DFT results

DFT-PBEsol run on LiPd5As (P4/mmm) finished: cell volume V (Z = 1) = 105.1 Å³
MACE-MPA-0 (machine-learned potential) run on orthorhombic Cs2PdPt2Se4 (Fmmm) finished: cell volume V (36 atoms) = 1112 Å³, volume per atom = 30.88 Å³
r2SCAN+U run on triclinic Ni2WO5 (P-1) finished: cell volume V (16 atoms) = 168.3 Å³
DFT-r2SCAN run on monoclinic Ru3CoCu6Al2 (Cm) finished: cell volume V (Z = 2) = 297.9 Å³, volume per atom = 12.41 Å³
DFT-r2SCAN run on RhNiAl2 (P4/mmm) finished: cell volume V = 50.03 Å³, number of formula units Z = 1
DFT-r2SCAN run on Au3TaSSe3 (R3m) finished: cell volume V (hexagonal axes, Z = 3) = 660.7 Å³
MS-B86bl run on tetragonal Ta3WMo2 (P4/mmm) finished: cell volume V (Z = 1) = 99.14 Å³
PET-MAD-S 1.6 (machine-learned potential) run on hexagonal Au3Cd (P63/mmc) finished: cell volume V = 145.8 Å³, number of atoms in the cell = 8, volume per atom = 18.22 Å³
r2SCAN+rVV10 run on orthorhombic Pa2CS3 (Ibam) finished: cell volume V = 473.0 Å³, number of atoms in the cell = 24, volume per atom = 19.71 Å³
r2SCAN+U run on RbAlCrF6 (Imma) finished: cell volume V (Z = 4) = 514.1 Å³
DFT-r2SCAN run on monoclinic CrFe3Si4 (P21) finished: cell volume V = 180.2 Å³, number of formula units Z = 2, volume per atom = 11.26 Å³
DFT-r2SCAN run on B2 NiSi (Pm-3m) finished: cell volume V (2 atoms) = 21.94 Å³, volume per atom = 10.97 Å³
Stillinger-Weber (force field) run on trigonal Hg4SSe2Te (P3m1) finished: cell volume V = 228.6 Å³, number of formula units Z = 1
MS-PBEl run on SrAg2Al3 (P6/mmm) finished: cell volume V = 122.4 Å³, number of atoms in the cell = 6
DFT-PBEsol run on tetragonal NbV4Fe5 (P4/mmm) finished: cell volume V = 118.3 Å³, number of atoms in the cell = 10, volume per atom = 11.83 Å³
DFT-PBEsol run on tetragonal Y2TiNbGe2 (P-4m2) finished: cell volume V = 122.5 Å³, number of formula units Z = 1
DFT (LDA) run on orthorhombic CaMgAsCl (Pmm2) finished: cell volume V (4 atoms) = 90.05 Å³
SevenNet-l3i5+D3(BJ) (machine-learned potential) run on rhombohedral Ta2O3 (R-3) finished: cell volume V (hexagonal axes, 60 atoms) = 818.2 Å³
DFT-r2SCAN run on CsSc3Ir2Sn (I4/mmm) finished: cell volume V = 856.0 Å³, number of formula units Z = 4
DFT-r2SCAN run on Ta6VPd (I4/mmm) finished: cell volume V = 273.0 Å³, number of atoms in the cell = 16, volume per atom = 17.06 Å³
r2SCAN+rVV10 run on orthorhombic nitrosyl chloride (NOCl) (Pnma) finished: cell volume V (12 atoms) = 233.8 Å³
DFT-r2SCAN run on Mg2Si5O12 (P2/c) finished: cell volume V = 431.3 Å³, number of formula units Z = 2
r2SCAN+D3(BJ) run on monoclinic In3AlTe6 (Cm) finished: cell volume V = 653.8 Å³, number of atoms in the cell = 20
r2SCAN+U run on monoclinic KVO2Cl (P21/m) finished: cell volume V = 210.8 Å³, number of formula units Z = 2
DFT-PBEsol run on tetragonal Cd5S2Se2Te (I-4m2) finished: cell volume V (20 atoms) = 555.9 Å³
PET-MAD-S 1.6 (machine-learned potential) run on Ba2SrP2O8 (R-3m) finished: cell volume V (hexagonal axes, 39 atoms) = 551.8 Å³
PET-OMat-S (machine-learned potential) run on cubic V6RuCo (Pm-3) finished: cell volume V (Z = 1) = 104.8 Å³
AM05 run on monoclinic BaIn2O4 (P21/c) finished: cell volume V = 826.6 Å³, number of formula units Z = 8
DFT-r2SCAN run on cubic CaAg5 (F-43m) finished: cell volume V (24 atoms) = 477.4 Å³
SevenNet-l3i5 (machine-learned potential) run on SrCdIn2Ge (I4mm) (remark: doubtful: it relaxed to a cell whose proportions differ from the given one's by over 8%) finished: cell volume V (10 atoms) = 274.1 Å³
DFT-r2SCAN run on trigonal Ti5Si2N8 (P-3m1) finished: cell volume V (Z = 1) = 148.9 Å³
DFT-r2SCAN run on monoclinic Sr5As2S2 (P21/c) finished: cell volume V (18 atoms) = 533.2 Å³, volume per atom = 29.62 Å³